{"compound": "AgBiAuSe3", "space_group": "P21/m", "method": "r²SCAN+rVV10", "unit cell volume (Z = 2) [Å³]": 292.2}
{"compound": "tetragonal Sn₄VHf", "space_group": "I4/mcm, no. 140", "method": "r2SCAN", "unit-cell volume (Z = 4) [Å³]": 543.1}
{"compound": "monoclinic Zn₂Cd₂MgS₅", "space_group": "C2/m, no. 12", "method": "MACE-MPA-0 (machine-learned potential)", "volume of the conventional unit cell [Å³]": 372.3, "number of atoms in the cell": 20, "volume per atom [Å³]": 18.62}
{"compound": "cubic MgBaGe", "space_group": "F-43m, no. 216", "method": "PBEsol", "volume of the unit cell [Å³]": 378.3, "number of atoms in the cell": 12, "volume per atom [Å³]": 31.53}